{"compound": "Co6NiPt", "space_group": "C2/m", "method": "r²SCAN", "ΔE_hull [meV/atom]": 43, "crystal binding energy relative to isolated atoms [eV per atom]": 4.86, "DOS at the Fermi level [per eV per atom]": 0.73, "bare electronic specific heat coefficient γ [mJ/(mol K²)]": 13.76, "theoretical density [g/cc]": 11.03, "formation enthalpy with spin-orbit coupling [eV per atom]": -0.025}
{"compound": "Ti₄NiN₂", "space_group": "#63", "method": "r²SCAN", "ΔE_hull [meV/atom]": 0.0, "crystal binding energy relative to isolated atoms [eV per atom]": 6.04, "DOS at the Fermi level [per eV per atom]": 0.58, "bare electronic specific heat coefficient γ [mJ/(mol K²)]": 9.59, "theoretical density [g/cc]": 5.61}
{"compound": "Co₄Be₃B", "space_group": "#123", "method": "r²SCAN", "ΔE_hull [meV/atom]": 41, "crystal binding energy relative to isolated atoms [eV per atom]": 4.76, "DOS at the Fermi level [per eV per atom]": 0.48, "bare electronic specific heat coefficient γ [mJ/(mol K²)]": 9.04, "theoretical density [g/cc]": 6.92}
{"compound": "73.4SiO₂·26.6Al₂O₃ glass", "method": "r2SCAN+rVV10", "remark": "a learned potential made the glass", "lattice vibrational entropy at 300 K [k_B per atom]": 1.70, "ZPE [meV/atom]": 99.3}
{"compound": "TaCo₂Al", "space_group": "#225", "method": "PBEsol+DMFT", "Sommerfeld coefficient γ [mJ/(mol K²)]": 20.160}
{"compound": "LiCaBi", "space_group": "#62", "method": "r2SCAN+rVV10", "vibrational contribution to the entropy at 50 K [J/(mol K)]": 15.6, "vibrational contribution to the entropy at 100 K [J/(mol K)]": 40.8, "vibrational contribution to the entropy at 200 K [J/(mol K)]": 79.5, "vibrational contribution to the entropy at 298 K [J/(mol K)]": 106.2, "vibrational contribution to the entropy at 600 K [J/(mol K)]": 156.3, "vibrational contribution to the entropy at 1000 K [J/(mol K)]": 194.1}
{"compound": "lithium cyanamide (Li2CN2)", "space_group": "#139", "method": "r2SCAN+rVV10, harmonic, at constant volume", "constant-volume heat capacity at 298 K (r2SCAN, harmonic approximation) [J/(mol K)]": 79.5}
{"compound": "ZrFeSi₂", "space_group": "#62", "method": "r²SCAN", "ΔE_hull [meV/atom]": 85, "crystal binding energy relative to isolated atoms [eV per atom]": 5.48, "DOS at the Fermi level [per eV per atom]": 0.21, "bare electronic specific heat coefficient γ [mJ/(mol K²)]": 1.96, "theoretical density [g/cc]": 5.94}
{"compound": "Pd₅In₂Ge", "space_group": "#55", "method": "r²SCAN", "ΔE_hull [meV/atom]": 23, "crystal binding energy relative to isolated atoms [eV per atom]": 4.19, "DOS at the Fermi level [per eV per atom]": 0.34, "bare electronic specific heat coefficient γ [mJ/(mol K²)]": 6.48, "theoretical density [g/cc]": 10.7}
{"compound": "Fe₂NiIrGe₈", "space_group": "#71", "method": "PBEsol+DMFT", "Sommerfeld coefficient γ [mJ/(mol K²)]": 43.56}
{"compound": "Sc8PTe4S3", "space_group": "R-3m", "method": "r²SCAN", "ΔE_hull [meV/atom]": 42, "crystal binding energy relative to isolated atoms [eV per atom]": 5.03, "DOS at the Fermi level [per eV per atom]": 0.36, "bare electronic specific heat coefficient γ [mJ/(mol K²)]": 13.8, "theoretical density [g/cc]": 4.82, "formation enthalpy with spin-orbit coupling [eV per atom]": -1.676}
{"compound": "Ca₂TiPt₄Ge₃", "space_group": "#115", "method": "r²SCAN", "ΔE_hull [meV/atom]": 53, "crystal binding energy relative to isolated atoms [eV per atom]": 5.22, "DOS at the Fermi level [per eV per atom]": 0.52, "bare electronic specific heat coefficient γ [mJ/(mol K²)]": 12.3, "theoretical density [g/cc]": 10.1, "formation enthalpy with spin-orbit coupling [eV per atom]": -0.889}
{"compound": "CaYNi₂Si₄", "space_group": "#38", "method": "r²SCAN", "ΔE_hull [meV/atom]": 0.0, "crystal binding energy relative to isolated atoms [eV per atom]": 5.02, "DOS at the Fermi level [per eV per atom]": 0.33, "bare electronic specific heat coefficient γ [mJ/(mol K²)]": 6.24, "theoretical density [g/cc]": 4.54}
{"compound": "Re₃Tc₅OsGe", "space_group": "#6", "method": "a learned potential, quasi-harmonic to first order, at constant pressure, without any electrons' part, on a structure that the potential relaxed and DFT didn't", "heat capacity at constant pressure at 300 K by a learned potential [J/(mol K)]": 237}
{"compound": "TaMo₂S₅Se", "space_group": "#156", "method": "PBEsol+DMFT", "Sommerfeld coefficient γ [mJ/(mol K²)]": 6.372}
{"compound": "Y₂AlSnC", "space_group": "#123", "method": "r²SCAN", "ΔE_hull [meV/atom]": 118, "crystal binding energy relative to isolated atoms [eV per atom]": 5.11, "DOS at the Fermi level [per eV per atom]": 0.49, "bare electronic specific heat coefficient γ [mJ/(mol K²)]": 5.75, "theoretical density [g/cc]": 5.49, "formation enthalpy with spin-orbit coupling [eV per atom]": -0.571}
{"compound": "FeRh₄In₅", "space_group": "#123", "system": "fixed FeCo₄In₅ cell", "method": "PBEsol+DMFT", "Sommerfeld coefficient γ [mJ/(mol K²)]": 20.36}
{"compound": "PdCo₃Ni₄Ge₄", "space_group": "#156", "method": "PBEsol+DMFT", "Sommerfeld coefficient γ [mJ/(mol K²)]": 26.40}
{"compound": "AuIn₂ with gallium occupying 7 out of 14 indium sites", "method": "r²SCAN", "ΔV/V on formation from the elements [%]": 1.48, "Δ_fH [eV/atom]": -0.2445, "ΔE vs. competing phases [eV/atom]": 0.0240}
{"compound": "zinc tantalate (ZnTa2O6)", "space_group": "#150", "method": "r²SCAN", "isochoric heat capacity C_V at T = 50 K [J/(mol K)]": 24.3, "isochoric heat capacity C_V at T = 100 K [J/(mol K)]": 68.4, "isochoric heat capacity C_V at T = 200 K [J/(mol K)]": 135.0, "isochoric heat capacity C_V at T = 298 K [J/(mol K)]": 171.0, "isochoric heat capacity C_V at T = 600 K [J/(mol K)]": 207.0, "isochoric heat capacity C_V at T = 1000 K [J/(mol K)]": 217.8}
{"compound": "LuHI", "space_group": "#166", "method": "r2SCAN+rVV10", "ΔE_hull [meV/atom]": 0.0, "crystal binding energy relative to isolated atoms [eV per atom]": 3.88, "DOS at the Fermi level [per eV per atom]": 0.09, "bare electronic specific heat coefficient γ [mJ/(mol K²)]": 0.63, "theoretical density [g/cc]": 7.78, "formation enthalpy with spin-orbit coupling [eV per atom]": -1.073}
{"compound": "HfZr₂NiRh₂Al₃", "space_group": "#38", "method": "r²SCAN", "ΔE_hull [meV/atom]": 1, "crystal binding energy relative to isolated atoms [eV per atom]": 5.74, "DOS at the Fermi level [per eV per atom]": 0.49, "bare electronic specific heat coefficient γ [mJ/(mol K²)]": 10.35, "theoretical density [g/cc]": 7.86, "formation enthalpy with spin-orbit coupling [eV per atom]": -0.843}
{"compound": "HfVTe₄", "space_group": "#10", "method": "r2SCAN+rVV10", "ΔE_hull [meV/atom]": 79, "crystal binding energy relative to isolated atoms [eV per atom]": 4.29, "DOS at the Fermi level [per eV per atom]": 0.35, "bare electronic specific heat coefficient γ [mJ/(mol K²)]": 4.86, "theoretical density [g/cc]": 7.04, "formation enthalpy with spin-orbit coupling [eV per atom]": -0.688}
{"compound": "Ba₂LaAu₆", "space_group": "#191", "method": "r²SCAN", "ΔE_hull [meV/atom]": 42, "crystal binding energy relative to isolated atoms [eV per atom]": 3.97, "DOS at the Fermi level [per eV per atom]": 0.59, "bare electronic specific heat coefficient γ [mJ/(mol K²)]": 12.51, "theoretical density [g/cc]": 11.03, "formation enthalpy with spin-orbit coupling [eV per atom]": -0.793}
{"compound": "TaNb₂Si₂", "space_group": "#127", "method": "r²SCAN", "ΔE_hull [meV/atom]": 13, "crystal binding energy relative to isolated atoms [eV per atom]": 6.72, "DOS at the Fermi level [per eV per atom]": 0.59, "bare electronic specific heat coefficient γ [mJ/(mol K²)]": 6.90, "theoretical density [g/cc]": 8.91, "formation enthalpy with spin-orbit coupling [eV per atom]": -0.698}
{"compound": "spinel ZnTi₂O₄", "method": "PBEsol+DMFT", "Sommerfeld coefficient γ [mJ/(mol K²)]": 20.293}
{"compound": "Ti2(SO4)3", "space_group": "P-1", "method": "r2SCAN+U", "isochoric heat capacity C_V at T = 50 K [J/(mol K)]": 49, "isochoric heat capacity C_V at T = 100 K [J/(mol K)]": 117, "isochoric heat capacity C_V at T = 200 K [J/(mol K)]": 209, "isochoric heat capacity C_V at T = 298 K [J/(mol K)]": 269, "isochoric heat capacity C_V at T = 600 K [J/(mol K)]": 360, "isochoric heat capacity C_V at T = 1000 K [J/(mol K)]": 396}
{"compound": "ZnNi5", "space_group": "P-62m", "system": "on the lattice of MgNi5", "method": "PBEsol+DMFT", "Sommerfeld coefficient γ [mJ/(mol K²)]": 87.78}
{"compound": "V₆IrPd", "space_group": "#200", "method": "r²SCAN", "ΔE_hull [meV/atom]": 14, "crystal binding energy relative to isolated atoms [eV per atom]": 5.26, "DOS at the Fermi level [per eV per atom]": 1.06, "bare electronic specific heat coefficient γ [mJ/(mol K²)]": 19.92, "theoretical density [g/cc]": 9.27, "formation enthalpy with spin-orbit coupling [eV per atom]": -0.355}
{"compound": "NiAgCu₆", "space_group": "#25", "system": "+2% equibiaxial strain in (010)", "method": "PBEsol+DMFT", "Sommerfeld coefficient γ [mJ/(mol K²)]": 10.376}
{"compound": "Ti₆PtIn", "space_group": "#200", "system": "under an applied pressure of 1.5 GPa", "method": "PBEsol+DMFT", "Sommerfeld coefficient γ [mJ/(mol K²)]": 28.840}
{"compound": "La₂Au₃In₅", "space_group": "#36", "method": "r2SCAN, harmonic", "upper edge divided by lower edge of the lowest-frequency gap in the r2SCAN phonon spectrum (set to 1 without a gap)": 1, "phonon zero-point energy computed with the r2SCAN functional [meV/atom]": 17.5, "vibrational entropy S_vib at 298 K (r2SCAN) [J/(mol K)]": 474}